Calculated properties

r2SCAN gives In₅Li₂ (space group P4/mbm, #127) a total spin moment per formula unit of 0.00 μB.

BEEF-vdW predicts that Cu₂Pd₁₀ReTi₃ (space group Pmmm, #47) (remark: another spin order may be lower) has a net moment of 4.55 μB/formula unit.

r2SCAN predicts that BiPd₄Mg₃ (space group R-3m, #166) has a magnetic moment per formula unit of 0.00 μB.

PBEsol+SOC predicts that Pt₆IrFe (space group I4/mmm, #139) (remark: other calculations of this phase find no net moment) has a total spin moment of 4.29 μB per formula unit.

HSE06 gives Ni₉Co₂Mn (space group P4/mmm, #123) a total magnetic moment per formula unit of 15.09 μB.

r2SCAN predicts that SnSr₂B₆S₁₂ (space group R-3, #148) has a total spin moment per formula unit of 0.00 μB.

r2SCAN gives GaNi₁₆Si₃₁ (space group I-43m, #217) a total magnetic moment of 0.00 μB/formula unit.

r2SCAN gives PdBaH₃ (space group Cmcm, #63) a net moment of 0.00 μB/formula unit.

r2SCAN+D4 gives P2Br3Cl4 (space group R3) a magnetic moment of 0.00 μB per formula unit.

r2SCAN+D4 gives TaCuS₃ (space group Pnma, #62) a net moment of 0.00 μB/formula unit.

PBE gives Sn₅Rh₉Fe₅ (space group I-4, #82) a net moment of 18.74 μB/formula unit.

LDA predicts that TcTiSi (space group P-62m, #189) has a total spin moment per formula unit of 0.00 μB.

r2SCAN predicts that Sc6IrAs2 (space group P-62m) has a magnetic moment of 3.57 μB per formula unit.

r2SCAN gives Ga₃Lu₂La₃O₁₂ garnet a total spin moment of 0.00 μB per formula unit.

HSE06 gives rutile CrO₂ (space group P4₂/mnm, #136) (remark: not the ground state) a total spin moment per formula unit of 0.00 μB.

r2SCAN predicts that YK₂F₆ (space group P-62m, #189) has a total magnetic moment of 1.00 μB/formula unit.